Calculated properties

Compound; Space group; System; Functional; Remark; Result
Ba2GaSnP; P2_1/m; -; HSE06 + SOC; -; "σ_3/τ (undoped, 300 K) 0.0065 ×10¹⁸ per Ω m s; σ_3/τ (undoped, 600 K) 0.19 ×10¹⁸ per Ω m s; σ_3/τ (undoped, 900 K) 0.69 ×10¹⁸ per Ω m s"
Nb0.5Hf0.5B2; P6/mmm; configurationally random alloy; r2SCAN meta-GGA; -; "average Nb–B nearest-neighbor distance 2.47 angstrom; average Hf–B nearest-neighbor distance 2.48 angstrom"
Zr4IrCu; Cmmm; -; r2SCAN meta-GGA; -; "shear modulus 55.9 GPa; Young's modulus 148 GPa; Poisson ratio (ν) 0.32; calculated density 8.89 g/cc; hydrostatic bulk modulus 137 GPa; universal anisotropy factor A_U 0.32"
BaBi2Se4; Cmcm; (130) surface, BaSe-terminated, with 2 Se beneath, from the bulk band edges; r2SCAN+rVV10; -; surface IP 4.76 eV
K2NaTlF6; Fm-3m; hole carriers; HSE06 + SOC; The holes are so heavy that they may hop rather than move in bands, which the calculation assumes; "maximum S²σ/τ at 300 K 15 ×10¹⁰ W/(m K² s); maximum S²σ/τ at 600 K 19 ×10¹⁰ W/(m K² s); maximum S²σ/τ at 900 K 21 ×10¹⁰ W/(m K² s)"
MgFeB14; Imma; -; r2SCAN meta-GGA; With all its spins parallel, the crystal lies 141 meV per spin above this order in r2SCAN, which is far more than in the model. So its spins don't follow the model, and none of these values can be relied on; ⟨μ_spin(Fe)⟩ including induced moments 3.49 μ_B
Dy3BiO7; Cmcm; -; r2SCAN meta-GGA; -; "first-neighbor distance r(Bi–O) 2.07 angstrom; first-neighbor distance r(Dy–O) 2.22 angstrom"
HfRuSi; Ima2; -; r2SCAN meta-GGA; -; "plasma energy 2.40 eV; rms electron group velocity at E_F 3.28 ×10⁵ m/s; ρλ 31.4 ×10⁻¹⁶ Ω m²; minimum plasma energy ħω_p 1.38 eV; largest principal plasma frequency 3.65 eV; ρ_0λ along the best axis 15.1 ×10⁻¹⁶ Ω m²"